## monoclinic Cs2ZrBrCl5 (space group Cm)
GGA-PBEsol results
conventional cell volume: 558.9 Å³
number of atoms in the cell: 18

## trigonal Rb4SeSO6 (space group P3m1)
SevenNet-0 (machine-learned potential) results
conventional cell volume (12 atoms): 267.5 Å³